Computed values

formula & space group & functional & result \\
\hline
LuSb24As7S48 & Cm & r2SCAN+D4 & volume of the conventional unit cell (160 atoms) 3885 Å³ \\
WRuN2 & P63/mmc & PET-OMat-S (machine-learned potential) & volume of the conventional unit cell (Z = 2) 81.63 Å³ \\
M-GdNbO₄ & - & r²SCAN & volume of the conventional unit cell (24 atoms) 304.8 Å³ \\
Hf₂PdP & Cmcm & BEEF-vdW & volume of the conventional unit cell (Z = 4) 300.2 Å³; volume per atom 18.76 Å³ \\
PrAlO3 & R-3c & r²SCAN & volume of the conventional unit cell (hexagonal axes) 321.6 Å³; number of formula units Z 6; volume per atom 10.72 Å³ \\
KBi₂CuS₄ & Cmc2₁ & r²SCAN & volume of the conventional unit cell 796.8 Å³; number of formula units Z 4 \\
K2NaPO4 & I-4 & r²SCAN & volume of the conventional unit cell (16 atoms) 248.3 Å³ \\
NaBa₂SbO & P4/mmm & ωB97X & volume of the conventional unit cell (5 atoms) 147.2 Å³ \\
Sr₂NiCuSb₂ & P-6m2 & GGA-PBEsol & volume of the conventional unit cell (6 atoms) 149.4 Å³; volume per atom 24.90 Å³ \\
CaMgHfGe₂ & Cmmm & GGA-PBE & volume of the conventional unit cell 427.9 Å³; number of atoms in the cell 20; volume per atom 21.40 Å³ \\
NaScSe₂ & P-3m1 & PET-OMat-S (machine-learned potential) & volume of the conventional unit cell 94.77 Å³; number of formula units Z 1 \\
CdHg6SeTe6 & Imm2 & PET-OMat-S+D3(BJ) (machine-learned potential) & volume of the conventional unit cell (28 atoms) 958.4 Å³ \\
Zn₃NbAu₄ & P4/mmm & r²SCAN & volume of the conventional unit cell 128.6 Å³; number of formula units Z 1; volume per atom 16.07 Å³ \\
Cu₂ZnGa₂S₅ & Cm & GGA-PBEsol & volume of the conventional unit cell 369.9 Å³; number of formula units Z 2; volume per atom 18.49 Å³ \\
Al₃B₃N₅P & Amm2 & GGA-PBE & volume of the conventional unit cell (Z = 2) 266.6 Å³ \\
BaMg2S3 & Cmcm & GGA-PBE & volume of the conventional unit cell (24 atoms) 645.2 Å³; volume per atom 26.88 Å³ \\
Na₄AgI₅ & Immm & vdW-DF3-opt1 & volume of the conventional unit cell (20 atoms) 626.2 Å³ \\
InP & - & r2SCAN+rVV10 & volume of the conventional unit cell (Z = 4) 203.9 Å³ \\
zinc blende CdSe & - & r²SCAN & volume of the conventional unit cell 230.8 Å³; number of formula units Z 4 \\
In₃Al₂N₂As₃ & Imm2 & PET-MAD-S 1.6+D3(BJ) (machine-learned potential) & volume of the conventional unit cell 400.2 Å³; number of formula units Z 2; volume per atom 20.01 Å³ \\
hexagonal close-packed Zn & - & GGA-PBE & volume of the conventional unit cell (2 atoms) 30.50 Å³ \\
BaPd₂In₂ & P2₁/m & r2SCAN+rVV10 & volume of the conventional unit cell 243.7 Å³; number of atoms in the cell 10; volume per atom 24.37 Å³ \\
NiAuIn & P6₃/mmc & RPBE & volume of the conventional unit cell 108.2 Å³; number of atoms in the cell 6 \\
Ga₂Pb & Fd-3m & PET-OMat-S (machine-learned potential) & volume of the conventional unit cell 574.2 Å³; number of formula units Z 8 \\
Li₂PdGa & F-43m & PET-MAD-S 1.6 (machine-learned potential) & volume of the conventional unit cell (Z = 4) 220.8 Å³ \\
PbTiV₂O₈ & Cc & r²SCAN & volume of the conventional unit cell (48 atoms) 698.4 Å³ \\
InGaAl₂P₄ & Cm & GGA-PBEsol & volume of the conventional unit cell 346.2 Å³; number of formula units Z 2 \\
BaSrCl2F2 & P4mm & r²SCAN & volume of the conventional unit cell (6 atoms) 129.7 Å³ \\
Sr7PtSn8O24 & P4mm & r2SCANh & volume of the conventional unit cell 531.2 Å³; number of atoms in the cell 40; volume per atom 13.28 Å³ \\
Li5AgO4 & Fddd & r²SCAN & volume of the conventional unit cell (80 atoms) 807.2 Å³ \\
rock salt VC & Fm-3m & HSE & volume of the conventional unit cell 69.35 Å³; number of formula units Z 4 \\
Ba₈Sr₇Bi₈ZnIn₈O₄₈ & P1 & B3LYP & volume of the conventional unit cell (80 atoms) 1207 Å³ \\